With PBE+D3(BJ), we obtain for monoclinic BiSbSeTe$_2$ in No. 10 a cell volume (10 atoms) of 305.6 Å³. Calculations on hexagonal GeSi in No. 187 with r²SCAN yield a unit cell volume of 85.32 Å³, a number of formula units Z of 2 and a volume per atom of 21.33 Å³. With r2SCAN+rVV10, we obtain for trigonal Fr$_2$PaCl$_6$ in No. 164 a unit cell volume (Z = 1) of 298.6 Å³. With SevenNet-l3i5 (machine-learned potential), we obtain for rhombohedral ordered MgSn$_{0.5}$Ge$_{0.5}$O$_3$ in No. 146 a volume of the conventional unit cell (hexagonal axes, 30 atoms) of 322.1 Å³. Calculations on monoclinic YI$_3$ in No. 12 with LDA yield a cell volume (Z = 4) of 630.2 Å³ and a volume per atom of 39.39 Å³. With r2SCAN+rVV10, we obtain for monoclinic NaMgAuTe$_2$ in No. 13 a cell volume V of 287.4 Å³, a number of atoms in the cell of 10 and a volume per atom of 28.74 Å³. With GGA-PBE, we obtain for tetragonal LaOs$_2$P$_2$ in No. 139 a unit-cell volume (10 atoms) of 181.1 Å³ and a volume per atom of 18.11 Å³. Calculations on tetragonal Na$_2$ZrWN$_4$ in No. 82 with r²SCAN yield a unit-cell volume (16 atoms) of 254.1 Å³. With LDA, we obtain for tetragonal Ge$_4$Si in No. 119 a conventional cell volume of 426.5 Å³, a number of formula units Z of 4 and a volume per atom of 21.32 Å³. Calculations on HoBiHg2O6 in R-3 with r²SCAN yield a unit cell volume (hexagonal axes, Z = 3) of 424.5 Å³. Calculations on cubic Ag$_3$TaS$_4$ in No. 215 with r2SCAN+rVV10 yield a conventional cell volume of 217.6 Å³ and a number of atoms in the cell of 8. Calculations on K4MnSc3Te8 in R-3m with r2SCAN+rVV10 yield a unit-cell volume (hexagonal axes, 48 atoms) of 1515 Å³. Calculations on orthorhombic ordered In$_{0.8}$Ga$_{0.2}$As$_{0.6}$Sb$_{0.4}$ in No. 44 with PET-OMat-S (machine-learned potential) yield a cell volume V (20 atoms) of 501.1 Å³. Calculations on tetragonal Mg$_4$In$_2$N in No. 141 with GGA-PBEsol yield a cell volume of 505.6 Å³ and a number of formula units Z of 4. Calculations on CoSnCl2F4 in P-1 with HSEsol yield a volume of the conventional unit cell (Z = 1) of 145.3 Å³ and a volume per atom of 18.16 Å³. With r²SCAN, we obtain for tetragonal ZrAgAl in No. 107 a volume of the conventional unit cell (Z = 2) of 109.2 Å³.